DFT results

Q: What does r²SCAN+U+rVV10 give for NiO2 (R-3m)?
A: The size of the O NMR quadrupolar coupling C<sub>Q</sub> is 2.50 MHz and the position of the highest-frequency peak in the oxygen NQR spectrum is 0.749 MHz.

Task: estimate the r²SCAN+rVV10 result for NiHfTe<sub>2</sub> (Cmce).
Answer: size of the Hf NMR quadrupolar coupling C<sub>Q</sub> 1693 MHz and position of the highest-frequency peak in the hafnium NQR spectrum 358 MHz

Q: What does DFT (r2SCAN) give for Ca2MnAlS5 (Cmc2_1, No. 36)?
A: The size of the Al NMR quadrupolar coupling C<sub>Q</sub> is 5.09 MHz and the position of the highest-frequency peak in the aluminum NQR spectrum is 1.39 MHz.

Q: What does DFT (r2SCAN) give for MoCo<sub>2</sub>B<sub>4</sub> (Immm)?
A: The size of the Co NMR quadrupolar coupling C<sub>Q</sub> is 19.1 MHz and the position of the highest-frequency peak in the cobalt NQR spectrum is 4.02 MHz.

Task: estimate the DFT (r2SCAN) result for La<sub>3</sub>TeO<sub>6</sub>Cl<sub>3</sub> (P6<sub>3</sub>/m).
Answer: size of the O NMR quadrupolar coupling C<sub>Q</sub> 6.39 MHz and position of the highest-frequency peak in the oxygen NQR spectrum 1.89 MHz

Q: What does DFT (r2SCAN) give for SrFe<sub>3</sub>Ge<sub>2</sub> (P6<sub>3</sub>/mmc)?
A: The size of the Ge NMR quadrupolar coupling C<sub>Q</sub> is 8.78 MHz and the position of the highest-frequency peak in the germanium NQR spectrum is 1.46 MHz.

Q: What does r²SCAN+rVV10 give for C<sub>8</sub>H<sub>6</sub>Br<sub>2</sub>CuN<sub>2</sub> (C2/m)?
A: The size of the N NMR quadrupolar coupling C<sub>Q</sub> is 2.90 MHz and the position of the highest-frequency peak in the nitrogen NQR spectrum is 2.45 MHz.

Q: What does r²SCAN+rVV10 give for C<sub>6</sub>H<sub>6</sub>ClN (Pnma)?
A: The size of the Cl NMR quadrupolar coupling C<sub>Q</sub> is 67.2 MHz and the position of the highest-frequency peak in the chlorine NQR spectrum is 33.6 MHz.